Computed values

formula; system; functional; remark; result
Pnma Ni2Si(001) on F-43m AlSb(110); -; r²SCAN+rVV10 with HSE06 band edges; this method failed a lab check: a barrier's change between two metals on one substrate; "n-SBH 0.865 eV; p-SBH 0.689 eV"
Ag(110) contact on GaAs(110) with As replaced by Se at the interface; 2.2×10¹⁴/cm²; r²SCAN; "a lone dopant may differ; an idealized interface; this method failed its lab check on Si and Ge"; "Schottky barrier height for electrons, φBn 0.56 eV; p-type SBH 0.40 eV"
TiCu/F-terminated diamond(110) interface; -; r²SCAN with HSE06 band edges; this method failed its lab check; "n-SBH 2.04 eV; p-SBH 3.25 eV"
HfRh3 on SiGe(001); -; r²SCAN with HSE06 band edges; this method failed its lab check; "n-SBH 0.74 eV; p-SBH 0.30 eV"
TaO2(100) contact on Mg2Sn(111); -; r²SCAN+rVV10 with HSE06 band edges; this method failed a lab check: a barrier's change between two metals on one substrate; "n-SBH 0.39 eV; p-SBH -0.35 eV"
ZrOs2 on GaN(10-10); -; r²SCAN with HSE06 band edges; this method failed its lab check; "n-SBH 0.87 eV; p-SBH 2.28 eV"
ScSi/GaN(10-10) interface; -; r²SCAN with HSE06 band edges; this method failed its lab check; "n-SBH 1.00 eV; p-SBH 2.15 eV"
YGe(010) contact on rhombohedral CuAlO2(01-12); -; r²SCAN+rVV10 with HSE06 band edges; this method failed a lab check: a barrier's change between two metals on one substrate; "n-SBH 1.11 eV; p-SBH 2.39 eV"